Formula, Symmetry, Functional, Remark, Result
AgCl₄U, #143, r2SCAN+rVV10, -, unit cell volume 409.9 Å³; number of atoms in the cell 18
LaSi₅, #71, PBEsol, -, conventional cell volume 216.0 Å³; number of atoms in the cell 12
CdHgS₂, #156, PBEsol, -, conventional cell volume 100.7 Å³; number of formula units Z 1
PbSn₂Te₃, #71, PBEsol, -, unit cell volume (12 atoms) 382.8 Å³
HfAs₂ (hafnium diarsenide), #62, r2SCAN, -, cell volume 225.6 Å³; number of atoms in the cell 12
PaN (protactinium mononitride), #186, r2SCAN, -, cell volume (Z = 2) 73.66 Å³; volume per atom 18.41 Å³
BrOTm, #129, r2SCAN, -, unit cell volume 122.4 Å³; number of formula units Z 2
Br₂CdCl₂Cs₂, #139, PBEsol, -, unit cell volume (Z = 2) 485.0 Å³; volume per atom 34.64 Å³
Al₄RuSc₅, #123, r2SCAN+D3(BJ), -, cell volume V (10 atoms) 182.4 Å³; volume per atom 18.24 Å³
As₂BGa, #160, AM05, -, volume of the conventional unit cell (hexagonal axes) 216.0 Å³; number of atoms in the cell 12; volume per atom 18.00 Å³
beta-Nb2C, P-31m, PBEsol, -, cell volume (9 atoms) 123.5 Å³
CsK(OH)2·4H2O, P4mm, r2SCAN+rVV10, -, volume of the conventional unit cell (18 atoms) 174.4 Å³
MgOSc₂, #160, MACE-MPA-0 (machine-learned potential), -, volume of the conventional unit cell (hexagonal axes) 207.1 Å³; number of formula units Z 3
As₃Pd, #204, r2SCAN, -, unit cell volume 657.3 Å³; number of formula units Z 8; volume per atom 20.54 Å³
Al2BN3, R3m, r2SCAN, -, "volume of the conventional unit cell (hexagonal axes, Z = 3) 161.5 Å³; volume per atom 8.970 Å³"
NiY₃Zn₂, #10, PBEsol, -, conventional cell volume (6 atoms) 123.5 Å³
perovskite cadmium metastannate, -, r2SCAN, -, unit cell volume (Z = 4) 242.4 Å³
Ge₂Mn₅N₁₄SiZn₆, #1, r2SCAN, -, unit cell volume 312.8 Å³; number of formula units Z 1; volume per atom 11.17 Å³
BHf₂Te₂, #166, r2SCAN+rVV10, -, "cell volume (hexagonal axes, Z = 3) 336.0 Å³"
Mo₁₇O₄₇, #10, PBEsol, -, unit cell volume 850.8 Å³; number of atoms in the cell 64
KNa₂RbS₃SeZr, #8, MACE-MPA-0 (machine-learned potential), "doubtful: the cells may differ in a second way, such as a distortion that only some of them made, so their differences needn't come from the stated change", conventional cell volume 645.7 Å³; number of atoms in the cell 18
Br₆F₆GeS₂, #166, r2SCAN+D4, -, cell volume V (hexagonal axes) 1106 Å³; number of atoms in the cell 45
BaPbTiSnO6, I-4m2, PBEsol, -, conventional cell volume 263.9 Å³; number of atoms in the cell 20
FeCoNi, Imm2, LDA, -, conventional cell volume 60.95 Å³; number of formula units Z 2